When CaMnAl2O6 (R-3m) is calculated with r²SCAN+U, the volume of the conventional unit cell (hexagonal axes, 30 atoms) is 348.3 Å³. When fluorite CdF2 (Fm-3m) is calculated with PET-OMAD-S (machine-learned potential), the unit-cell volume is 156.6 Å³, the number of formula units Z is 4 and the volume per atom is 13.05 Å³. When TaPt (Pmma) is calculated with PET-OMAD-S (machine-learned potential), the unit cell volume (4 atoms) is 63.69 Å³. We ran DFT-PBEsol on Sc9Hf2Zr (Immm) and found that its cell volume V is 543.8 Å³ and its number of atoms in the cell is 24. When AlNi2 (I4/mmm) is calculated with DFT-PBEsol, the unit cell volume is 67.35 Å³ and the number of formula units Z is 2. When HfZrCu (P4/mmm) is calculated with HSE12+SOC, the unit cell volume is 115.7 Å³ and the number of formula units Z is 2. When V9Te8 (P1) is calculated with DFT-PBEsol, the volume of the unit cell (17 atoms) is 337.8 Å³. We ran DFT-r2SCAN on TaRuP (Pnma) and found that its unit-cell volume (12 atoms) is 167.4 Å³ and its volume per atom is 13.95 Å³. We ran DFT (LDA) on Hf2AlSi2 (Immm) and found that its unit cell volume (10 atoms) is 160.0 Å³. When In3P3Se4S8 (C2) is calculated with HSE06+D3, the cell volume V (Z = 2) is 870.5 Å³. When MgTiSn(PO4)3 (R3c) is calculated with r²SCAN+U, the unit cell volume (hexagonal axes) is 1354 Å³ and the number of formula units Z is 6. We ran PBE+U on Pr3Mn2Sb3O14 (R-3m) and found that its conventional cell volume (hexagonal axes) is 895.0 Å³ and its number of atoms in the cell is 66. We ran BEEF-vdW on FeAuAs4 (P2/m) and found that its unit cell volume is 112.4 Å³ and its number of formula units Z is 1. We ran SevenNet-0+D3(BJ) (machine-learned potential) on Hf3ZrO8 (Cm) and found that its volume of the conventional unit cell is 479.5 Å³ and its number of formula units Z is 4. We ran DFT-r2SCAN on KNaTiO3 (C2/c) and found that its conventional cell volume is 341.5 Å³, its number of formula units Z is 4 and its volume per atom is 14.23 Å³. When YScAg (I4mm) is calculated with HSEsol, the cell volume is 145.2 Å³ and the number of atoms in the cell is 6.